First-principles data

formula & space group & functional & result \\
\hline
K2SrHfH8 & I-4 & DFT (r2SCAN) & mean Bader charge (K) 0.80 e; mean Bader charge (Sr) 1.53 e; mean Bader charge (Hf) 2.09 e; mean Bader charge (H) -0.65 e \\
Cu2InSi & P21/m & DFT (r2SCAN) & mean Bader charge (Cu) -0.27 e; mean Bader charge (In) 0.44 e; mean Bader charge (Si) 0.09 e \\
RbGaUBr6 & P-31c & r2SCAN+U & mean Bader charge (Rb) 0.88 e; mean Bader charge (Ga) 0.71 e; mean Bader charge (U) 2.26 e; mean Bader charge (Br) -0.64 e \\
Ni4Sn & Imma & DFT (r2SCAN) & mean Bader charge (Ni) -0.14 e; mean Bader charge (Sn) 0.55 e \\
Li2B2Se5 & C2/c & DFT (r2SCAN) & mean Bader charge (Li) 0.89 e; mean Bader charge (B) 0.85 e; mean Bader charge (Se) -0.70 e \\
Au2SeS & Cm & r2SCAN+rVV10 & mean Bader charge (Au) 0.20 e; mean Bader charge (Se) -0.07 e; mean Bader charge (S) -0.32 e \\
La2RuAgGa & P2_1/m & DFT (r2SCAN) & mean Bader charge (La) 1.26 e; mean Bader charge (Ru) -1.29 e; mean Bader charge (Ag) -1.02 e; mean Bader charge (Ga) -0.20 e \\
Cs2ZnHfS4 & Fddd & r2SCAN+rVV10 & mean Bader charge (Cs) 0.83 e; mean Bader charge (Zn) 0.85 e; mean Bader charge (Hf) 2.04 e; mean Bader charge (S) -1.14 e \\
Sr2HfZrO6 & Fm-3m & DFT (r2SCAN) & mean Bader charge (Sr) 1.65 e; mean Bader charge (Hf) 2.68 e; mean Bader charge (Zr) 2.66 e; mean Bader charge (O) -1.44 e \\
FeNiAl2 & Fm-3m & DFT (r2SCAN) & mean Bader charge (Fe) -1.75 e; mean Bader charge (Ni) -1.88 e; mean Bader charge (Al) 1.82 e \\
Li2MnSnS4 & Pna21 & DFT (r2SCAN) & mean Bader charge (Li) 0.89 e; mean Bader charge (Mn) 1.24 e; mean Bader charge (Sn) 1.62 e; mean Bader charge (S) -1.16 e \\
Sr2Ir4Ga3Sn & P-4m2 & DFT (r2SCAN) & mean Bader charge (Sr) 1.42 e; mean Bader charge (Ir) -1.22 e; mean Bader charge (Ga) 0.46 e; mean Bader charge (Sn) 0.65 e \\
BaAgBr3 & C2/m & r2SCAN+rVV10 & mean Bader charge (Ag) 0.49 e; mean Bader charge (Ba) 1.57 e; mean Bader charge (Br) -0.69 e \\
TiMo4 & R-3m & DFT (r2SCAN) & mean Bader charge (Ti) 1.22 e; mean Bader charge (Mo) -0.30 e \\
Pu2O2(CN2) & P-3m1 & DFT (r2SCAN) & mean Bader charge (Pu) 2.10 e; mean Bader charge (C) 1.71 e; mean Bader charge (O) -1.34 e; mean Bader charge (N) -1.62 e \\
Na2In2S3 & C2/m & DFT (r2SCAN) & mean Bader charge (Na) 0.88 e; mean Bader charge (In) 0.90 e; mean Bader charge (S) -1.18 e \\
Cs2Cu3IrF12 & R-3m & r2SCAN+U & mean Bader charge (Cs) 0.95 e; mean Bader charge (Cu) 1.45 e; mean Bader charge (Ir) 2.15 e; mean Bader charge (F) -0.70 e \\
Sm3Co4Ge13 & Pm-3n & DFT (r2SCAN) & mean Bader charge (Sm) 1.52 e; mean Bader charge (Co) -0.39 e; mean Bader charge (Ge) -0.23 e \\